crystal	functional	remark	result
Pnma Sb2S3(100) on P4/nmm SrHCl(001)	r²SCAN+rVV10	-	separation work 0.175 J m⁻²; shortest film–substrate distance 3.16 Å; interface dipole -0.00331 eV
cubic Ir(111) with a hexagonal CrSb(0001) overlayer	r²SCAN+rVV10	-	separation work 3.55 J m⁻²; shortest film–substrate distance 2.43 Å; work function of CrSb minus that of Ir -2.14 eV
X<sub>1</sub>-La<sub>2</sub>SiO<sub>5</sub>(010) with a rhombohedral AgInO<sub>2</sub>(01-12) overlayer	r²SCAN+rVV10	-	separation work 1.25 J m⁻²; shortest film–substrate distance 2.22 Å; interface dipole 1.03 eV
tetragonal Zr<sub>3</sub>GeO<sub>8</sub>(101) with an orthorhombic MgTe<sub>2</sub>O<sub>5</sub>(010) overlayer	r²SCAN+rVV10	-	separation work 1.71 J m⁻²; shortest film–substrate distance 1.95 Å; interface dipole 0.151 eV
tetragonal CsN<sub>3</sub>(100) with a cubic SrHg(100) overlayer	r²SCAN+rVV10	this method failed a lab check: work of separation	separation work 0.320 J m⁻²
Cmcm TaB(001) on C2/m CuAl(11-2)	r²SCAN+rVV10	-	separation work 4.01 J m⁻²; shortest film–substrate distance 2.13 Å; work function of TaB minus that of CuAl -0.67 eV
interface between Mg(0001) and NbC(001)	r²SCAN+rVV10	-	ideal work of separation (W<sub>sep</sub>) 1.63 J m⁻²; interfacial work of adhesion (bounded above by 2γ of the metal) 1.33 J m⁻²; contact angle (CA) 0 °; vertical distance across the interface 2.28 Å
cubic RbCl(100) with a cubic LaP(100) overlayer	r²SCAN+rVV10	-	separation work 0.282 J m⁻²; shortest film–substrate distance 3.18 Å; interface dipole 0.791 eV
Fm-3m ThN(111) on P63/mmc C(0001)	r²SCAN+rVV10	-	separation work 1.73 J m⁻²; shortest film–substrate distance 2.65 Å; work function of ThN minus that of C -0.58 eV
rhombohedral Sb<sub>2</sub>Te<sub>3</sub>(0001) with an orthorhombic Cu<sub>2</sub>CdGeS<sub>4</sub>(010) overlayer	r²SCAN+rVV10	-	separation work 0.275 J m⁻²; shortest film–substrate distance 3.49 Å; interface dipole 0.0485 eV
P21/m V2O5(001) on P63mc CdSe(10-10)	r²SCAN+rVV10	-	separation work 0.25 J m⁻²; shortest film–substrate distance 2.33 Å; interface dipole 1.24 eV
monoclinic As<sub>2</sub>Te<sub>3</sub>(201) with a zinc-blende ZnTe(110) overlayer	r²SCAN+rVV10	-	separation work 0.221 J m⁻²; shortest film–substrate distance 2.84 Å; interface dipole 0.341 eV
tetragonal BaTiO<sub>3</sub>(100) with a hexagonal ZrB<sub>2</sub>(11-20) overlayer	r²SCAN+rVV10	this method failed a lab check: work of separation	separation work 2.24 J m⁻²
trigonal MgCl<sub>2</sub>(0001) with a cubic CdSe(110) overlayer	r²SCAN+rVV10	-	separation work 0.14 J m⁻²; shortest film–substrate distance 3.46 Å; interface dipole 0.11 eV
monoclinic SrGa<sub>4</sub>O<sub>7</sub>(001) with a cubic OsSi(110) overlayer	r²SCAN+rVV10	-	separation work 1.83 J m⁻²; shortest film–substrate distance 1.68 Å; interface dipole 0.800 eV
rhombohedral LiRhO<sub>2</sub>(0001) with a rhombohedral Al<sub>2</sub>O<sub>3</sub>(01-12) overlayer	r²SCAN+rVV10	-	separation work 1.14 J m⁻²; shortest film–substrate distance 1.79 Å; interface dipole 2.56 eV
Cmcm SnSe(010) on P63/mmc Na3P(0001), fit 2	r²SCAN+rVV10	-	separation work 0.565 J m⁻²; shortest film–substrate distance 2.63 Å; interface dipole 1.65 eV
PbFCl-type NdSF(001) with a cubic BaSnO<sub>3</sub>(100) overlayer	r²SCAN+rVV10	-	separation work 1.03 J m⁻²; shortest film–substrate distance 2.64 Å; interface dipole -1.15 eV
cubic InP(110) with an orthorhombic KAuO<sub>2</sub>(010) overlayer, coincidence cell 2	r²SCAN+rVV10	-	separation work 0.268 J m⁻²; shortest film–substrate distance 3.11 Å; interface dipole -1.21 eV
trigonal CaMg<sub>2</sub>Sb<sub>2</sub>(0001) with an orthorhombic CuTe(001) overlayer	r²SCAN+rVV10	this method failed a lab check: work of separation	separation work 0.462 J m⁻²
CsCl-type LiTl(110) with a rutile IrO<sub>2</sub>(110) overlayer	r²SCAN+rVV10	-	separation work 2.66 J m⁻²; shortest film–substrate distance 1.78 Å; work function of IrO<sub>2</sub> minus that of LiTl 2.58 eV
hexagonal Ta<sub>4</sub>AlC<sub>3</sub>(0001) with a Td-TaIrTe<sub>4</sub>(001) overlayer	r²SCAN+rVV10	-	separation work 1.64 J m⁻²; shortest film–substrate distance 2.67 Å; work function of TaIrTe<sub>4</sub> minus that of Ta<sub>4</sub>AlC<sub>3</sub> -0.62 eV
P21/m MoTe2(001) on I4/mcm Mo5Ge3(101)	r²SCAN+rVV10	-	separation work 1.31 J m⁻²; shortest film–substrate distance 2.65 Å; work function of MoTe<sub>2</sub> minus that of Mo<sub>5</sub>Ge<sub>3</sub> 0.292 eV
tetragonal K<sub>2</sub>MgH<sub>4</sub>(001) with a tetragonal AlInP<sub>2</sub>(001) [zincblende (100)] overlayer	r²SCAN+rVV10	-	separation work 0.65 J m⁻²; shortest film–substrate distance 2.03 Å; interface dipole 2.36 eV